DFT results

Crystal	Symmetry	System	Functional	Remark	E_form [eV]
O₈P₂W	C2/m	neutral O vacancy, 4i, frac. coords. 0.24 0 0.88, μ_O at the O-rich limit	r²SCAN+rVV10	-	3.62
Si8Ge3Sn5	P1	neutral Si vacancy (site 6 of 8), 32-atom cell, from the pure elements	LDA	doubtful: it includes the strain energy of another functional's geometry	1.72
HgS₂Se₂Zn₃	P3m1	neutral Hg vacancy (next to 4 Se), relative to the pure elements, supercell of 48 atoms	PBEsol	-	1.21
intermetallic Cs₃RbK₂Bi₂	P3m1	neutral F in an interstitial position, relative to the pure elements, supercell of 32 atoms	PET-MAD-S 1.6 (machine-learned potential)	-	-5.12
GeSi₄Sn	P3m1	neutral Ge vacancy (next to 1 Ge and 3 Si), relative to the pure elements, supercell of 36 atoms	PBEsol	-	0.50
reidite (zirconium silicate)	I4₁/a	neutral O vacancy, O-rich regime	r2SCAN	-	6.17
Ag2CuVTe4	P-42m	neutral Cu vacancy, 32-atom cell, from the pure elements	r2SCAN	doubtful	0.78
As₂In₅Sb₃	Cm	neutral In antisite on the Sb site (site 1 of 2), relative to the pure elements, supercell of 30 atoms	r²SCAN+D3(BJ)-ATM	-	1.66
Ga4Al3P2As5	Cm	neutral As-on-Ga antisite (site 4 of 4), 42-atom cell, from the pure elements	HSE06	-	2.55
intermetallic Ba₆Mg₇	R3̄m	neutral Ba vacancy (14-fold site), 26-atom cell, Mg-rich growth conditions	r2SCAN	-	0.80
mercury zinc selenide (HgZn₂Se₃)	Cc	neutral Se vacancy, 4a position, fractional coordinates 0.14, 0.09, 0.4, selenium-rich environment	r²SCAN+rVV10	-	2.04
KNa2Au3As2	R-3m	neutral K vacancy, 32-atom cell, from the pure elements	PET-OMat-S (machine-learned potential)	-	1.44
intermetallic Ni₂InBi	P6̄m2	neutral In antisite on the Bi site (site 1 of 2), relative to the pure elements, supercell of 36 atoms	r2SCAN	-	-0.49
intermetallic NiAuIn₄	P4/mmm	neutral Ni vacancy, relative to the pure elements, supercell of 24 atoms	r2SCAN	-	0.96
intermetallic La₃IrIn₃Sn₂	P31m	neutral In vacancy, relative to the pure elements, supercell of 27 atoms	PBEsol	-	1.60
AsGe₅La₈	I4̄	neutral C in an interstitial position, relative to the pure elements, supercell of 28 atoms	r2SCAN	-	1.32
TiSiC2	P-4m2	neutral H interstitial, 32-atom cell, from the pure elements	optB88-vdW	doubtful: it includes the strain energy of another functional's geometry	0.78
CoAl2F9	P-3m1	neutral Al vacancy, 36-atom cell, from the pure elements	PBEsol	-	14.66
C₅GeSi₆	C222	neutral C self-interstitial, relative to the pure elements, supercell of 72 atoms	PBEsol	doubtful: the cell isn't fully relaxed	3.75
cesium gold sulfide (CsAu₃S₂)	P3̄m1	neutral O in an interstitial position, relative to the pure elements, supercell of 36 atoms	HSE06	doubtful: it includes the strain energy of another functional's geometry	0.33
intermetallic TaWCr₂	P4/mmm	neutral N in an interstitial position, relative to the pure elements, supercell of 32 atoms	SevenNet-l3i5 (machine-learned potential)	-	-1.64
MgYHgTl	F-43m	neutral Tl-on-Y antisite, 32-atom cell, from the pure elements	r2SCAN	doubtful	2.08
Fe2Co	I4/mmm	neutral Co vacancy, Co-rich	r2SCAN	-	2.30
GaAl3N3Sb	-	neutral Sb vacancy in a sheet, 32-atom cell, from the pure elements	PBEsol	-	0.39
platinum lead silicide (Pt₅PbSi)	P4/mmm	neutral Pb self-interstitial, relative to the pure elements, supercell of 28 atoms	r²SCAN+rVV10	-	4.23
C₁₇H₁₅CdNO₆	C2/c	neutral O vacancy, at (0.03, 0.35, 0.58), Wyckoff 8f, μ_O at the O-rich limit	r²SCAN+rVV10	-	1.80
zirconium molybdenum carbide (Zr₂Mo₂C₃)	R3m	neutral Zr vacancy (6-fold site), relative to the pure elements, supercell of 28 atoms	PBEsol	-	5.02
strontium niobium oxide (SrNb₂O₄)	Pbcm	neutral Sr vacancy, Sr-rich regime	r2SCAN	-	3.31
LaScTl2Se4	P2/m	neutral Se vacancy (next to 1 La, 2 Sc and 3 Tl), 32-atom cell, from the pure elements	r2SCAN	-	3.76
AlGeO₅Y	Pbam	neutral Y vacancy, Y-rich regime	r2SCAN	-	14.73
KLaSiSe4	P21	neutral K vacancy, 28-atom cell, from the pure elements	SevenNet-l3i5 (machine-learned potential)	-	2.59
Br₅IZr₂	Amm2	neutral I vacancy, relative to the pure elements, supercell of 32 atoms	rVV10	-	3.47